Computed values

We ran r²SCAN on TiHg [Pmma] and found that its density of states within about 0.2 eV of the Fermi level is 0.494 states/eV per atom, its mean Fermi velocity is 4.056 10⁵ m/s, its spin polarisation near the Fermi level is 20.04 % and its largest spin moment on one atom is 1.230 μB. We ran r2SCAN + spin-orbit coupling on holes in GeIrTe [P21/c] (remark: The undoped crystal's own electrons and holes change the coefficient by 10 μV/K or more up to 10¹⁸ per cm³ at 900 K, and the second set's often at heavier doping and lower temperature too. Those values hang on the gap, and on giving electrons and holes the same relaxation time. r2SCAN usually makes a gap too narrow. HSE06 gives these bands a gap of 1.32 eV) and found that its highest power factor over relaxation time (300 K) is 17 ×10¹⁰ W/(m K² s), its highest power factor over relaxation time (600 K) is 48 ×10¹⁰ W/(m K² s) and its highest power factor over relaxation time (900 K) is 72 ×10¹⁰ W/(m K² s). We ran r2SCAN+rVV10 on C7H7CuNO6 [C2/c] and found that its nearest neighbours (H–O) is 0.99 Å, its nearest neighbours (H–C) is 1.08 Å, its nearest neighbours (C–O) is 1.25 Å, its nearest neighbours (N–C) is 1.34 Å, its nearest neighbours (C–C) is 1.39 Å and its nearest neighbours (Cu–O) is 1.93 Å. When FeGaAl [I4mm] is calculated with r²SCAN, the energy of formation is -0.12 eV per atom. When Ge in place of Si at the interface of Mo(110) on 4H-SiC(0001) (1.22×10¹⁴ per cm²) is calculated with r²SCAN (remark: an idealized interface; this method failed its lab check on Si and Ge), the segregation energy (from the interior of 4H-SiC) is -0.41 eV and the shift of the electron barrier (doped less clean) is 0.05 eV. We ran HSE06 on Rb3Ce(AsO4)2 [P-3m1] and found that its calculated least direct gap is 3.79 eV. When Y12Fe6In [Im-3] is calculated with r²SCAN, the bulk modulus is 54 GPa. We ran r²SCAN on BaCa3Mg8N8 [C2/m] and found that its net moment is 0.00 μB per atom. When CrMn2InN [P4/mmm] is calculated with r2SCAN + spin-orbit coupling, the magnetic anisotropy constant is -0.77 MJ/m³ and the magnetic anisotropy energy is -0.11 meV per magnetic atom. We ran r2SCAN+U on Mg10FeO11 [P-1] and found that its electron mass (at 10° from [10−1]) is 6.5 m_e, its electron mass (at 7° from [101]) is 11 m_e and its electron mass (at 5° from the normal to the ac plane) is 26 m_e. When Sr2Pd3CuSi4 [P-4m2] is calculated with r²SCAN, the unscreened plasma energy of free electrons is 5.14 eV, the least unscreened plasma energy over polarisations is 3.95 eV, the lowest plasmon is 14.76 eV, the plasmonic quality −ε1/ε2 at 633 nm is 1.1, the sunlight absorbed by an opaque piece is 32 % and the daylight through a 10 nm film is 43 %. Measurements on Yb on Si (amorphous) find a Schottky barrier for holes of 0.97 eV (film, hydrogenated a-Si:H, slightly B-doped p-type, approximate value, diode quality factor 1.32). We ran r2SCAN with HSE06 band edges on the ytterbium/silicon(001) interface and found that its electron barrier is 0.08 eV and its hole barrier is 1.04 eV. We ran r²SCAN on MoPd4Pt [P2/m] and found that its mean Bader charge (Mo) is 0.98 e, its mean Bader charge (Pd) is -0.12 e and its mean Bader charge (Pt) is -0.52 e. When Ag2Ir2O7 [Fd-3m] is calculated with r²SCAN, the net moment is 0.07 μB per atom. We ran HSE06 on BiTaW2O10 [Amm2] and found that its calculated band gap is 1.84 eV. When a neutral O vacancy in KV(HPO3)2 [Cmc21] (site 8b at 0.24 0.25 0.7, O-rich) is calculated with r2SCAN+U, the change of net moment is 0.0 μB. We ran r2SCAN+rVV10 on HfSn2 [P6222] and found that its density is 10.47 g/cm³, its energy above competing phases is -36 meV/atom, its cohesive energy is 4.86 eV/atom and its states at Fermi level is 0.38 per eV per atom. We ran r²SCAN on Ba3In2As3P [C2] (pressure: 1 GPa) and found that its volume is 31.3 Å³ per atom. When AuPd3 [Pmm2] is calculated with HSE06 (remark: doubtful: it includes the strain energy of another functional's geometry), the energy of formation is -0.03 eV per atom. We ran r2SCAN+rVV10 on PbBeBr4 [I41/amd] and found that its density is 4.92 g/cm³ and its cohesive energy is 3.19 eV/atom. We ran r²SCAN on the (110) surface of L12 TiZn3 [Pm-3m] (ending in half a plane of Zn over TiZn) and found that its tensile surface stress averaged over directions is 0.7 N/m. We ran r²SCAN on ZrTi3O8 [Pm] and found that its shortest distance from Ti to its first shell of neighbours is 1.875 Å and its longest distance from Ti to its first shell of neighbours is 2.059 Å. We ran r²SCAN on BaZn(SO4)2 [P-3] (at 300 K) and found that its frequency below which heat is carried in 100 nm grains (50%) is 64 cm-1 and its frequency below which heat is carried in 100 nm grains (90%) is 176 cm-1. We ran HSE06 on Tl2VSCl5 [I4mm] (+3% biaxial strain in the (001) plane) and found that its calculated band gap is 2.03 eV. When Ag3TaTe4 [P-43m] is calculated with HSE06 + spin-orbit coupling, the undoped Seebeck coefficient with scattering by density of states (900 K) is 873 μV/K. We ran r2SCAN+rVV10 shifted to the HSE06 gap on C12H17N3O2 [P-1] and found that its refractive index at 589 nm (at 62° from a) is 1.50, its refractive index at 589 nm (at 30° from c) is 1.78 and its refractive index at 589 nm (at 18° from b) is 2.12. When Rb3TeH [Pm-3m] is calculated with LDA, the lowest optical phonon at the zone centre (negative if imaginary) is 43.16 cm⁻¹, the mean electronic relative permittivity is 4.229, the long-wavelength refractive index (mean over directions) is 2.056 and the birefringence (extraordinary less ordinary index) is 0.000. We ran HISS on T′-phase La2CuO4 and found that its calculated band gap is 0.00 eV. When AgBi2F12 [P-1] is calculated with r2SCAN+rVV10, the rms displacement along one axis at 298 K (Ag) is 0.129 Å, the rms displacement along one axis at 298 K (Bi) is 0.126 Å and the rms displacement along one axis at 298 K (F) is 0.164 Å. We ran r²SCAN on PdPt3 [Cmmm] and found that its volume is 15.2 Å³ per atom. When CuCo2Al3 [P4/mmm] is calculated with WC, the energy of formation is -0.48 eV per atom. We ran r²SCAN on Cd5Hg3Se6Te2 [R3m] (uniaxial strain ε = -0.75% along [1-100]) and found that its volume is 30.6 Å³ per atom.